Calculated properties

Crystal; Space group; Case; Theory; Remark; Electronic heat capacity coefficient [mJ/(mol K²)]
Ba2PtNiS6; Fm-3m; -; PBEsol+DMFT; -; 28.11
Ti3Al; P63/mmc; -; PBEsol+DMFT; -; 7.792
Ti4Ta2C5; C2/m; (110) surface, 4.4 Å film; PBEsol+DMFT; -; 19.07
Cu₂Cr; I4/mmm, no. 139; -; PBEsol+DMFT; not the ground state; 8.568
pyrite-type PdSe₂; -; -; PBEsol+DMFT; -; 5.040
Ni₂ZrMg (1 1 0); Fm3̄m, no. 225; 4.4 Å thick film; PBEsol+DMFT; -; 9.184
La2Fe2P2N; C2/m; (110) surface, 3.5 Å film; PBEsol+DMFT; -; 32.277
Al₆NbTi; Cmmm, no. 65; -; PBEsol+DMFT; -; 6.248
D022 Pd₃Nb; -; ε_biax = +3% in the (110) plane, all other strains zero; PBEsol+DMFT; -; 5.924
Zn₆MoZr; P4/mmm, no. 123; -; PBEsol+DMFT; -; 13.488
Ni₄Si; I4/m, no. 87; -; PBEsol+DMFT; -; 14.225
NiIrFeNb; Pmmm, no. 47; -; PBEsol+DMFT; -; 19.864